Computed values

MnSTe [F-43m, no. 216]
functional: HISS
lowest optical phonon at the zone centre (negative if imaginary): 111.7 cm⁻¹

MnScInF6 [P312, no. 149]
functional: r2SCAN+U and HSE06
remark: signs depend on the cell's orientation
piezoelectric stress coefficient (e14): -0.05 C/m²
piezoelectric stress coefficient (e22): 0.17 C/m²

Na3CrH6 [R-3, no. 148]
functional: r2SCAN
electron mass (in the ab plane): 0.90 m_e
electron mass (along c): 1.1 m_e

Na2LiInBr6 [R3, no. 146]
functional: LDA
formation energy: -1.64 eV per atom

CsGaC2S6 [R-3]
functional: HSE06
computed smallest direct gap: 1.754 eV

K2Cu3Ge5O14 [P-1, no. 2]
functional: HSE06
sizes of the largest moments within atomic spheres (Cu): 0.75 μB
sizes of the largest moments within atomic spheres (O): 0.14 μB

Ba3Tm2O5Cl2 [I4/mmm, no. 139]
functional: r2SCAN
electron effective mass: 0.57 electron masses

BaZn(SeO3)2 [P21/c, no. 14], T = 300 K
functional: r2SCAN
median free path (heat carriers): 6.0 nm
median speed (heat carriers): 1.5 km/s
median lifetime (heat carriers): 3.5 ps

Ra2UF8 [C2/m, no. 12]
functional: r2SCAN+U shifted to the HSE06 gap
refractive index at long wavelengths: 1.60
electronic permittivity: 2.57
refractive index at 589 nm: 1.61
birefringence at long wavelengths: 0.009
birefringence at 589 nm: 0.009
Abbe number: 80

K4LiCu3F12 [Im-3m]
functional: r2SCAN
largest spin moment within a sphere: 1.03 μB

PtSe2(0001) [P-3m1]/MgB9N(0001) [R-3m] stack
functional: r2SCAN+rVV10
remark: this method failed a lab check: work of separation
work of separation: 0.76 J/m²

ReBr5 [P-1]
functional: r2SCAN+rVV10
magnetisation: 0.14 T
spin polarisation at Fermi level: 100 %

Ti3Rh2Cu2Al [Pmm2, no. 25], biaxially strained by +2.4% in the (001) plane, cell otherwise fixed
functional: r2SCAN
reflectance at 589 nm: 51.31 %
refractive index at 589 nm: 3.333
extinction coefficient at 589 nm: 2.934
refractive index at 193 nm: 1.288
extinction coefficient at 193 nm: 2.206

I41/a BaMoO4(001) on Amm2 BaTiO3(100)
functional: r2SCAN+rVV10 with HSE06 band edges
valence offset (film less substrate): -1.42 eV
conduction offset (film less substrate): 0.588 eV

largely disordered Zr3Cr/amorphous ZrO2 interface, interfacial oxygen 4.5 nm⁻²
functional: r2SCAN
remark: a learned potential made the glass
work function of the parted electrode: 3.605 eV

Y6InSi2Se3 [C2/m]
functional: r2SCAN+rVV10
unscreened plasma energy of free electrons: 2.17 eV
least unscreened plasma energy over polarisations: 1.63 eV
lowest plasmon: 15.17 eV
sunlight absorbed by an opaque piece: 56 %
daylight through a 10 nm film: 42 %
width of hyperbolic range: 0.00 eV

Ba3Fe2PtO9 [P63mc, no. 186]
functional: HSE06
computed least direct gap: 0.95 eV

RbLi2P [R-3m, no. 166]
functional: WC
lowest optical phonon at the zone centre (negative if imaginary): 55.19 cm⁻¹

MoReS4 [Pm, no. 6], free-standing 2D crystal, thickness of 2 layers
functional: PET-OMat-S+D3(BJ) (machine-learned potential)
cleavage energy: 0.50 J/m²

ScReAl [Cmcm, no. 63]
functional: r2SCAN
density: 8.33 g/cm³
energy above competing phases: 8 meV/atom
cohesive energy: 5.53 eV/atom
states at Fermi level: 0.59 per eV per atom

Pt2Ge3 [Pnma, no. 62]
functional: r2SCAN + SOC
remark: The undoped crystal's own electrons and holes change the coefficient by 10 μV/K or more up to 10²¹ per cm³ at 300 K, up to 10²¹ at 600 K and up to 10²¹ at 900 K, and the second set's often at heavier doping and lower temperature too. Those values, of which some even have their sign reversed, hang on the overlap, and on giving electrons and holes the same relaxation time
undoped Seebeck coefficient (c, 300 K): -3 μV/K
undoped Seebeck coefficient (c, 600 K): -4 μV/K
undoped Seebeck coefficient (c, 900 K): -2 μV/K

Na2SeO3 [P21/c]
functional: HSE06
computed band gap: 5.71 eV

Cs2SrPuO6 [Fm-3m, no. 225], T = 300 K
functional: r2SCAN
frequency below which heat is carried in 100 nm grains (50%): 55 cm-1
frequency below which heat is carried in 100 nm grains (90%): 424 cm-1

Na2BiAtO6 [P21/c, no. 14]
functional: r2SCAN shifted to the HSE06 gap + SOC
refractive index at long wavelengths: 2.73
electronic permittivity: 7.47
refractive index at 589 nm: 3.01
birefringence at long wavelengths: 0.028
birefringence at 589 nm: 0.448
onset of direct absorption at 1 per μm: 1.57 eV